Simulation summary

When rhombohedral Br₈CsSbZn₂ [R3̄, No. 148] is calculated with r²SCAN+rVV10, the volume is 31.7 Å³ per atom.
When rhombohedral AlBi₂N₅Sc₂ [R3m, No. 160] is calculated with r²SCAN, the lowest optical phonon at the zone centre (negative if imaginary) is 24.34 cm⁻¹.
When rhombohedral N₅TiV₂Zr₂ [R3m, No. 160] (+0.75% uniaxial strain along [0001]) is calculated with PBEsol, the volume is 10.0 Å³ per atom.
We ran r²SCAN on cubic GeIn₇O₈Rh [F4̄3m, No. 216] and found that its largest longitudinal e is 0.55 C/m², its largest longitudinal d is 7.1 pC/N, its largest shear d is 12.3 pC/N, its size of hydrostatic d is 0.0 pC/N, its largest longitudinal g is 46.6 mV m/N and its largest thickness coupling k2 is 1.1 %.